DFT results

r²SCAN predicts that Au2 Rh1 Y1 [I-4m2, #119] has a free-carrier plasma energy without interband screening of 4.29 eV, a smallest principal Drude plasma energy ħω_p of 3.96 eV, a ħω of the lowest plasmon of 11.17 eV, a solar absorptance αs (opaque) of 46 %, a daylight transmittance of a 10 nm film of 20 % and a bandwidth of hyperbolic dispersion of 0.00 eV.
r²SCAN predicts that Au1 Hf2 Pt3 [P4mm, #99] has a free-carrier plasma energy without interband screening of 4.68 eV, a smallest principal Drude plasma energy ħω_p of 4.02 eV, a ħω of the lowest plasmon of 11.67 eV, a solar absorptance αs (opaque) of 54 %, a daylight transmittance of a 10 nm film of 40 % and a bandwidth of hyperbolic dispersion of 0.00 eV.
r²SCAN predicts that Pd5 Pt2 Ta1 [Pbam, #55] has a free-carrier plasma energy without interband screening of 3.67 eV, a smallest principal Drude plasma energy ħω_p of 2.96 eV, a ħω of the lowest plasmon of 22.25 eV, a plasmonic figure of merit −ε′/ε″ at 633 nm of 0.24, a solar absorptance αs (opaque) of 34 % and a daylight transmittance of a 10 nm film of 15 %.
r²SCAN predicts that Al3 Cu1 Y4 [P4/mmm, #123] has a free-carrier plasma energy without interband screening of 3.13 eV, a smallest principal Drude plasma energy ħω_p of 2.91 eV, a ħω of the lowest plasmon of 13.20 eV, a solar absorptance αs (opaque) of 44 %, a daylight transmittance of a 10 nm film of 20 % and a bandwidth of hyperbolic dispersion of 0.00 eV.
r²SCAN predicts that In4 La2 Mg3 [Cmce, #64] has a free-carrier plasma energy without interband screening of 2.85 eV, a smallest principal Drude plasma energy ħω_p of 2.49 eV, a ħω of the lowest plasmon of 11.48 eV, a plasmonic figure of merit −ε′/ε″ at 633 nm of 0.38, a solar absorptance αs (opaque) of 37 % and a daylight transmittance of a 10 nm film of 22 %.
r²SCAN gives Ge8 Ni1 Y4 [Pmm2, #25] a free-carrier plasma energy without interband screening of 4.21 eV, a smallest principal Drude plasma energy ħω_p of 1.90 eV, a ħω of the lowest plasmon of 15.74 eV, a solar absorptance αs (opaque) of 43 %, a daylight transmittance of a 10 nm film of 27 % and a bandwidth of hyperbolic dispersion of 0.00 eV.
r²SCAN gives Ir1 La6 Zn5 [Cmmm, #65] a free-carrier plasma energy without interband screening of 3.21 eV, a smallest principal Drude plasma energy ħω_p of 3.14 eV, a ħω of the lowest plasmon of 11.78 eV, a plasmonic figure of merit −ε′/ε″ at 633 nm of 0.14, a solar absorptance αs (opaque) of 38 % and a daylight transmittance of a 10 nm film of 21 %.
r²SCAN gives BaPt5Ga2 [Immm] a free-carrier plasma energy without interband screening of 4.18 eV, a smallest principal Drude plasma energy ħω_p of 3.56 eV, a ħω of the lowest plasmon of 23.15 eV, a solar absorptance αs (opaque) of 41 %, a daylight transmittance of a 10 nm film of 17 % and a bandwidth of hyperbolic dispersion of 0.00 eV.